Task: estimate the MACE-MPA-0 (machine-learned potential) result for TiAgNiAl (P4mm, No. 99).
Answer: cell volume V (4 atoms) 59.50 Å³